Computed values

formula; functional; remark; result
Zr2Rh on a Si(110) substrate; r²SCAN with HSE06 band edges; this method failed its lab check; "electron Schottky barrier 0.29 eV; hole Schottky barrier 0.83 eV"
I-4 Ni3P(110) on F-43m TiPtSn(110); r²SCAN+rVV10 with HSE06 band edges; this method failed a lab check: a barrier's change between two metals on one substrate; "electron Schottky barrier 0.817 eV; hole Schottky barrier 0.389 eV"
TiSi on BAs(110); r²SCAN with HSE06 band edges; "this method failed a lab check: a barrier's change between two contacts on one III–V crystal; this method failed a lab check: a barrier's change between two nitrides or other such compounds on Si or Ge"; "electron Schottky barrier 1.21 eV; hole Schottky barrier 0.55 eV"
NbIr3 on an InAlAs2(001) substrate; r²SCAN with HSE06 band edges; this method failed its lab check; "electron Schottky barrier 0.64 eV; hole Schottky barrier 0.72 eV"
NiGe on InAlP2(001); r²SCAN with HSE06 band edges; "this method failed a lab check: a barrier's change between two contacts on one III–V crystal; this method failed a lab check: a barrier's change between two nitrides or other such compounds on Si or Ge"; "electron Schottky barrier 1.18 eV; hole Schottky barrier 1.05 eV"
MgAg on a 4H-SiC(000-1) substrate; r²SCAN with HSE06 band edges; this method failed its lab check; "electron Schottky barrier 1.94 eV; hole Schottky barrier 1.19 eV"
Zr0.9Al0.1O1.95/4H-SiC; r²SCAN with hybrid band edges; "a learned potential made the glass; this method failed a lab check: barrier for electrons"; electron tunneling barrier 0.43 eV
RhGe on an InP(001) substrate; r²SCAN with HSE06 band edges; "this method failed a lab check: a barrier's change between two contacts on one III–V crystal; this method failed a lab check: a barrier's change between two nitrides or other such compounds on Si or Ge"; "electron Schottky barrier 0.45 eV; hole Schottky barrier 0.89 eV"
Ca5Au2 on 3C-SiC(001); r²SCAN with HSE06 band edges; this method failed its lab check; "electron Schottky barrier 0.55 eV; hole Schottky barrier 1.67 eV"
cubic MgAl2O4(110) with a cubic LaSn3(110) overlayer; r²SCAN+rVV10 with HSE06 band edges; this method failed a lab check: a barrier's change between two metals on one substrate; "electron Schottky barrier 2.92 eV; hole Schottky barrier 4.35 eV"
1L-WS2 supported on TiS2; r²SCAN+rVV10 with HSE06 band edges; this method failed a lab check: a barrier's change between two contacts, against spectra; "electron Schottky barrier 1.901 eV; hole Schottky barrier 0.166 eV"
VNi2Ga on an AlGaSb2(001) substrate; r²SCAN with HSE06 band edges; this method failed its lab check; "electron Schottky barrier 0.50 eV; hole Schottky barrier 0.34 eV"
zircon-type ThSiO4(110) with a hexagonal MoP(10-10) overlayer; r²SCAN+rVV10 with HSE06 band edges; this method failed a lab check: a barrier's change between two metals on one substrate; "electron Schottky barrier 2.16 eV; hole Schottky barrier 4.64 eV"
orthorhombic Ca2Ge(011) with a face-centered cubic Rh(110) overlayer; r²SCAN+rVV10 with HSE06 band edges; this method failed a lab check: a barrier's change between two metals on one substrate; "electron Schottky barrier 0.867 eV; hole Schottky barrier -0.173 eV"
1L-MoSSe (Se side down) supported on NiTe2; r²SCAN+rVV10 with HSE06 band edges; this method failed a lab check: a barrier's change between two contacts, against spectra; "electron Schottky barrier 0.95 eV; hole Schottky barrier 0.998 eV"
chalcopyrite MgGeP2(100) with a H-phase Ti2AlN(0001) overlayer; r²SCAN+rVV10 with HSE06 band edges; this method failed a lab check: a barrier's change between two metals on one substrate; "electron Schottky barrier 1.24 eV; hole Schottky barrier 0.84 eV"